| formula | symmetry | case | method | result |
|---|---|---|---|---|
| Al4(P2S6)3 | C2, monoclinic | electron carriers | HSE06 + spin-orbit coupling | absolute Seebeck coefficient S(T = 300 K) at doping level N = 1e+18 cm⁻³ -551 uV/K; absolute Seebeck coefficient S(T = 300 K) at doping level N = 1e+19 cm⁻³ -355 uV/K; absolute Seebeck coefficient S(T = 300 K) at doping level N = 1e+20 cm⁻³ -174 uV/K; absolute Seebeck coefficient S(T = 300 K) at doping level N = 1e+21 cm⁻³ -49 uV/K |
| La3Zn | Immm, orthorhombic | - | r²SCAN | zz component of the Zn electric-field-gradient tensor in its principal axis system 1.31 ×10²¹ V/m²; EFG asymmetry (Zn) 0.48; unsigned quadrupole coupling constant (QCC) of Zn 3.87 MHz; position of the highest-frequency peak in the zinc NQR spectrum 1.12 MHz |
| Pd2Ga2Cd | P-3m1, trigonal | - | optPBE-vdW | mean atomic volume 18.5 Å^3/atom |
| Y6Ni2Ag | Immm, orthorhombic | - | r²SCAN | ρλ along the worst axis 44.1 ×10⁻¹⁶ Ω m² |